First-principles data

Compound	Symmetry	Theory	Result
K4Br2ClF	Imma	r²SCAN+rVV10	unit-cell volume (32 atoms) 939.8 Å³
Ce3CBi	Pm-3m, No. 221	r²SCAN+rVV10	unit-cell volume 126.5 Å³; number of atoms in the cell 5
In2CN	R-3m	MACE-MPA-0 (machine-learned potential)	unit-cell volume (hexagonal axes, 24 atoms) 325.0 Å³
Zr3Si5C8	P-4, No. 81	DFT (LDA)	unit-cell volume (Z = 1) 193.0 Å³
SrRuO3	Imma, No. 74	DFT-PBEsol	unit-cell volume 238.1 Å³; number of formula units Z 4; volume per atom 11.91 Å³
Zr2Ta3C5	C2/m, No. 12	MACE-MPA-0 (machine-learned potential)	unit-cell volume 237.0 Å³; number of atoms in the cell 20
Ca3MgCuSe5	Imm2, No. 44	PET-MAD-S 1.6 (machine-learned potential)	unit-cell volume 468.7 Å³; number of atoms in the cell 20
K6SnF12	R-3, No. 148	DFT-r2SCAN	unit-cell volume (hexagonal axes) 1091 Å³; number of formula units Z 3; volume per atom 19.14 Å³